Simulation summary

LiC2O2 in C2/m | DFT (r2SCAN) | me*: 4.40 m_e
Cu2DyGdO2S2 in #99 | DFT (r2SCAN) | me*: 0.38 m_e
C4H10Cl2N10Zn in #15, at a pressure of 4 GPa | DFT (r2SCAN) (remark: doubtful) | me*: 8.51 m_e
InGa3BAs5 in Cm | DFT-LDA (remark: doubtful: the gap is so narrow that the bands may be inverted) | me*: 0.04 m_e
Sc2Bi2SrO7 in #155 | DFT (PBEsol) | me*: 1.62 m_e
CH3F2NOS in #2, at a pressure of 2 GPa | rVV10 | me*: 1.29 m_e
ZnAgNaSiTe4 in #82 | DFT (PBEsol) | me*: 0.12 m_e
Mn2Fe3NbP6O24 in #146 | r2SCAN+U | me*: 33.00 m_e
ZnCu2SiSSe3 in #8 | DFT (PBEsol) | me*: 0.10 m_e
Ge2CdBr6 in #162 | mBEEF | me*: 0.51 m_e
Al2Pb2Si2O9 in #60 | DFT (r2SCAN) | me*: 0.71 m_e
CaAt2 in #164 | rev-vdW-DF2 | me*: 0.19 m_e
Sn3In3Sr2BaH3 in #146 | DFT-LDA | me*: 0.21 m_e
SnCdSBr2 in #63 | r2SCAN+rVV10 | me*: 0.67 m_e
Pd2YLaO5 in #6 | SCAN+rVV10 | me*: 1.43 m_e
Ta3SIBr6 in P3m1 | r2SCAN+rVV10 | me*: 3.10 m_e
UBi2Cs3Te6 in #12 | r2SCAN+rVV10 | me*: 0.59 m_e
Hg4Na4TeSe3 in #8 | DFT (r2SCAN) | me*: 0.37 m_e
AlYCO in #166, uniaxially strained by -2.4% along [11-20], zero transverse strain | MS0 | me*: 0.40 m_e
BaLaCuO2(BO3) in P4bm | DFT (r2SCAN) | me*: 0.99 m_e
Na2TlInI4 in Imma | DFT (PBEsol) | me*: 0.42 m_e
Al2In3P3As2 in #8 | AM05 | me*: 0.08 m_e
RaNaSb in #189 | r2SCAN+rVV10 | me*: 0.27 m_e
Li4HF3 in #221, uniaxially strained by +1.5% along [111], zero transverse strain | DFT-LDA (remark: doubtful) | me*: 1.30 m_e